Computed values

Pr2MoO6 in I41/acd
functional: HSE06
remark: 4f levels left out
calculated band gap: 3.9 eV

CaAu2AgAl2 in P-3m1, (11-20) surface plane, 8.9-Å-thick slab
functional: HSE06
calculated band gap: 0.0 eV

NaTbS2 in R-3m
functional: HSE06
remark: 4f levels left out
calculated band gap: 3.2 eV

Ti2Mo3CrC6 in P-6m2
functional: r²SCAN
calculated band gap: 0.0 eV

GdSbBr6 in C2
functional: r2SCAN+rVV10
calculated band gap: 2.7 eV

Rb2CaNiF6 in Fm-3m
functional: HSE06
calculated band gap: 6.7 eV

In2AlGaP2Sb2 in Cm
functional: r²SCAN
calculated band gap: 0.7 eV

In2Ga3Sb3As2 in R3m
functional: HSE06
calculated band gap: 0.0 eV

RbCoBr4 in I4_1/amd
functional: HSE06
calculated band gap: 2.2 eV

Co5(TeO3)4Br2 in C2/c
functional: HSE06
calculated band gap: 3.9 eV

rhombohedral bismuth triiodide, r2SCAN+rVV10 optimized structure
functional: HSE06
calculated band gap: 3.1 eV
measured: band gap = 1.73 eV (hexagonal, 298 K)

Ag2MgSiO4 in C2/m
functional: r²SCAN
calculated band gap: 1.5 eV

Ag2BeSnTe4 in I-42m
functional: r²SCAN
calculated band gap: 0.0 eV

TiSn3O5 in R3
functional: TASK
calculated band gap: 3.0 eV

Cs2NaCmI6 in Fm-3m
functional: HSE06
calculated band gap: 4.2 eV

Ta6Mo in R-3, (10-11) surface plane, 8.2-Å-thick slab
functional: HISS
calculated band gap: 0.0 eV